Simulation summary

[r2SCAN+U] ErCu3Fe4O12 (Im-3): (Vxx − Vyy)/Vzz at the Fe site = 0.00, oxygen electric field gradient (Vzz) = 8.28 ×10²¹ V/m², (Vxx − Vyy)/Vzz at the O site = 0.93, magnitude of the O quadrupole coupling constant = 5.13 MHz, highest pure quadrupole resonance frequency of oxygen = 1.37 MHz
[r2SCAN] Ba2Pt6SnB (R-3m): (Vxx − Vyy)/Vzz at the B site = 0.00
[r2SCAN] Li2MgPt2Si2 (R-3m): (Vxx − Vyy)/Vzz at the Si site = 0.00
[r2SCAN] HfZrPt (P4/mmm): (Vxx − Vyy)/Vzz at the Hf site = 0.00, zirconium electric field gradient (Vzz) = 4.21 ×10²¹ V/m², (Vxx − Vyy)/Vzz at the Zr site = 0.00